DFT results

At the HSE06 with spin–orbit coupling level, holes in In7RhGeO8 [F-43m, No. 216] shows a highest power factor over relaxation time (300 K) of 34 ×10¹⁰ W/(m K² s), a highest power factor over relaxation time (600 K) of 41 ×10¹⁰ W/(m K² s) and a highest power factor over relaxation time (900 K) of 41 ×10¹⁰ W/(m K² s).
According to r2SCAN with spin–orbit coupling, free carriers (electrons) in norsethite BaMg(CO3)2 [R-3m, No. 166] has a highest power factor over relaxation time (300 K) of 6.4 ×10¹⁰ W/(m K² s), a highest power factor over relaxation time (600 K) of 20 ×10¹⁰ W/(m K² s) and a highest power factor over relaxation time (900 K) of 36 ×10¹⁰ W/(m K² s).